First-principles data

Task: estimate the DFT (r2SCAN) result for Sr2Ir3PdSn4 (P-4m2).
Answer: real relative permittivity (n² − k²) at 633 nm -6.4 and Im(ε) at 633 nm 12

Task: estimate the DFT (r2SCAN) result for monoclinic ordered AgGa$_{2.5}$Al$_{2.5}$ (C2/m, No. 12).
Answer: real relative permittivity (n² − k²) at 633 nm -48 and Im(ε) at 633 nm 29

Task: estimate the DFT (r2SCAN) result for SrRh5As2 (Immm).
Answer: real relative permittivity (n² − k²) at 633 nm -4.0 and Im(ε) at 633 nm 21

Q: What does DFT (r2SCAN) give for RhPt2Al3 (P4/mmm)?
A: The real relative permittivity (n² − k²) at 633 nm is -4.6 and the Im(ε) at 633 nm is 7.6.

Task: estimate the DFT (r2SCAN) result for YMg5Ni2 (Immm).
Answer: real relative permittivity (n² − k²) at 633 nm -8.5 and Im(ε) at 633 nm 18

Task: estimate the DFT (r2SCAN) result for orthorhombic LaCoGa$_{4}$ (Cmcm, No. 63).
Answer: real relative permittivity (n² − k²) at 633 nm -2.0 and Im(ε) at 633 nm 29

Q: What does DFT (r2SCAN) give for monoclinic Ca$_{2}$Ag$_{2}$Ga (C2/m, No. 12)?
A: The real relative permittivity (n² − k²) at 633 nm is -9.2 and the Im(ε) at 633 nm is 13.

Q: What does DFT (r2SCAN) give for tetragonal Ce$_{2}$CrIrP$_{2}$O$_{2}$ (P-4m2, No. 115)?
A: The real relative permittivity (n² − k²) at 633 nm is 4.5 and the Im(ε) at 633 nm is 9.5.

Q: What does DFT (r2SCAN) give for tetragonal V$_{6}$MnFe (P4/mmm, No. 123)?
A: The real relative permittivity (n² − k²) at 633 nm is 5.8 and the Im(ε) at 633 nm is 34.

Q: What does DFT (r2SCAN) give for tetragonal Y$_{2}$Au$_{4}$Zn$_{3}$Al (P-4m2, No. 115)?
A: The real relative permittivity (n² − k²) at 633 nm is -11 and the Im(ε) at 633 nm is 9.5.

Q: What does DFT (r2SCAN) give for orthorhombic Ca$_{3}$Cu$_{2}$Ga$_{9}$ (Immm, No. 71)?
A: The real relative permittivity (n² − k²) at 633 nm is -6.5 and the Im(ε) at 633 nm is 29.

Q: What does r2SCAN+rVV10 give for trigonal Sn$_{3}$Se$_{2}$S (P-3m1, No. 164)?
A: The real relative permittivity (n² − k²) at 633 nm is 18 and the Im(ε) at 633 nm is 37.

Q: What does DFT (r2SCAN) give for ZrTi4Ir5 (P4/mmm)?
A: The real relative permittivity (n² − k²) at 633 nm is 17 and the Im(ε) at 633 nm is 27.

Task: estimate the DFT (r2SCAN) result for RhAu2Sn4 (C2/m).
Answer: real relative permittivity (n² − k²) at 633 nm -4.3 and Im(ε) at 633 nm 24

Task: estimate the DFT (r2SCAN) result for tetragonal Ti$_{2}$Pd$_{9}$Cu (P4/mmm, No. 123).
Answer: real relative permittivity (n² − k²) at 633 nm -4.7 and Im(ε) at 633 nm 37

Q: What does DFT (r2SCAN) give for Ba2NiRhIn6 (R-3m)?
A: The real relative permittivity (n² − k²) at 633 nm is -5.5 and the Im(ε) at 633 nm is 24.

Q: What does DFT (r2SCAN) give for CaPdPtAl2 (P4/nmm)?
A: The real relative permittivity (n² − k²) at 633 nm is -13 and the Im(ε) at 633 nm is 11.

Q: What does DFT (r2SCAN) give for tetragonal La$_{2}$Zn$_{3}$InGa$_{4}$ (P-4m2, No. 115)?
A: The real relative permittivity (n² − k²) at 633 nm is 2.2 and the Im(ε) at 633 nm is 28.

Task: estimate the r2SCAN+rVV10 result for monoclinic BaLa$_{5}$S$_{6}$ (C2/m, No. 12).
Answer: real relative permittivity (n² − k²) at 633 nm -1.3 and Im(ε) at 633 nm 1.8

Q: What does DFT (r2SCAN) give for trigonal Ni$_{2}$Ga$_{3}$ (P-3m1, No. 164)?
A: The real relative permittivity (n² − k²) at 633 nm is 3.9 and the Im(ε) at 633 nm is 17.

Q: What does DFT (r2SCAN) give for orthorhombic Ca$_{3}$Zn$_{2}$In$_{9}$ (Immm, No. 71)?
A: The real relative permittivity (n² − k²) at 633 nm is -10 and the Im(ε) at 633 nm is 28.

Task: estimate the DFT (r2SCAN) result for Ag9Au2Sn (P4/mmm).
Answer: real relative permittivity (n² − k²) at 633 nm -20 and Im(ε) at 633 nm 7.7

Task: estimate the DFT (r2SCAN) result for monoclinic Sc$_{3}$Pd$_{2}$Si$_{4}$ (C2/m, No. 12).
Answer: real relative permittivity (n² − k²) at 633 nm 3.9 and Im(ε) at 633 nm 20

Q: What does DFT (r2SCAN) give for CaYbAgSi3 (Fmmm)?
A: The real relative permittivity (n² − k²) at 633 nm is 11 and the Im(ε) at 633 nm is 12.

Task: estimate the DFT (r2SCAN) result for CuAl3 (P42/n).
Answer: real relative permittivity (n² − k²) at 633 nm -31 and Im(ε) at 633 nm 38

Task: estimate the DFT (r2SCAN) result for orthorhombic Y$_{3}$ScP$_{4}$ (Cmmm, No. 65).
Answer: real relative permittivity (n² − k²) at 633 nm 8.2 and Im(ε) at 633 nm 11

Task: estimate the DFT (r2SCAN) result for Y2AlSe (Cmcm).
Answer: real relative permittivity (n² − k²) at 633 nm -0.05 and Im(ε) at 633 nm 10

Q: What does DFT (r2SCAN) give for tetragonal Mg$_{3}$TiIr$_{4}$ (P4/mmm, No. 123)?
A: The real relative permittivity (n² − k²) at 633 nm is 6.6 and the Im(ε) at 633 nm is 24.

Q: What does DFT (r2SCAN) give for orthorhombic IrInSn$_{3}$ (Pmma, No. 51)?
A: The real relative permittivity (n² − k²) at 633 nm is 0.29 and the Im(ε) at 633 nm is 23.

Task: estimate the DFT (r2SCAN) result for tetragonal AgCd$_{2}$GaO$_{4}$ (I-42m, No. 121).
Answer: real relative permittivity (n² − k²) at 633 nm 4.4 and Im(ε) at 633 nm 1.7

Q: What does DFT (r2SCAN) give for tetragonal titanium monoaluminide (I4$_{1}$/amd, No. 141)?
A: The real relative permittivity (n² − k²) at 633 nm is 2.8 and the Im(ε) at 633 nm is 22.

Task: estimate the DFT (r2SCAN) result for orthorhombic HoMnGe (Pnma, No. 62).
Answer: real relative permittivity (n² − k²) at 633 nm 4.5 and Im(ε) at 633 nm 14